monoclinic W₉Nb in P2/m, (103) face / r²SCAN / surface energy per unit area: 3.43 J m-2
monoclinic Sn₂Mg₂AsP₃ in C2 / r²SCANh (remark: without LO-TO splitting) / maximum zone-center phonon frequency (no LO-TO splitting): 362 cm⁻¹
monoclinic Zn₂Hg₂Se₃Te in Cm, -2.4% biaxial strain in the (001) plane / GGA-PBEsol / softest optical mode frequency at q = 0 (negative if unstable): 18.47 cm⁻¹
orthorhombic Rb₅I₄Cl in Immm / HSE / computed minimum direct energy gap: 4.90 eV / computed band gap including spin-orbit coupling: 4.59 eV / computed direct band gap with SOC: 4.59 eV
R-3m Y2C(10-14) on Fd-3m La2Hf2O7(110) / r²SCAN+rVV10 (remark: this method failed a lab check: work of separation) / separation work: 1.37 J m-2
orthorhombic Mo₅Nb₆Ta in Cmmm / r²SCAN / stiffness coefficient c44: 51.4 GPa / stiffness coefficient c55: 45.3 GPa / stiffness coefficient c66: 110 GPa
triclinic CuP₁₅ in P-1 / r²SCAN+rVV10 / stiffness coefficient c24: 11.5 GPa / stiffness coefficient c25: -4.4 GPa / stiffness coefficient c26: 38.0 GPa / stiffness coefficient c34: -2.6 GPa / stiffness coefficient c35: -3.5 GPa / stiffness coefficient c36: 6.2 GPa
K2BeSnS4 in I-4 / r²SCAN+rVV10 / EFG tensor eigenvalue V_zz for Be: 0.29 ×10²¹ V/m² / Be quadrupolar asymmetry parameter η_Q: 0.00 / Be quadrupolar coupling magnitude: 0.368 MHz / highest zero-field quadrupole resonance frequency of the Be nuclei: 0.184 MHz / EFG tensor eigenvalue V_zz for Sn: 6.51 ×10²¹ V/m² / Sn quadrupolar asymmetry parameter η_Q: 0.00